DFT results

a-Mg0.6Y0.4O1.2 on GaN / r²SCAN with hybrid band edges (remark: a learned potential made the glass) / valence-edge offset (barrier for holes): 1.62 eV
LaRu2B6 (space group Immm) / r²SCAN / bulk elastic modulus: 243 GPa
cubic Ca2FeH6 (space group Fm-3m, #225) / r²SCAN / electron DOS effective mass: 2.3 m0 / electron effective density of states (Nc) at 300 K: 9e+19 per cm³ / energy separation to the next conduction band: 1.39 eV / mh*: 20 m0 / energy separation between the two highest valence bands: 0.00 eV
alpha-MoO3 (space group Pnma, #62), Li_i center / HSE (remark: further charges may be stable) / 300 K emission peak width (FWHM) for capture of a VBM hole by the 0 charge state: 0.61 eV